With r2SCAN, we obtain for CaCu5-type YCo5 a ρ_calc of 7.71 g/cm^3, an E_compound − E_competing phases of 24 meV/atom and a cohesive energy of 4.70 eV atom⁻¹. When it is measured, the density is 7.59 g/cm³ (hexagonal).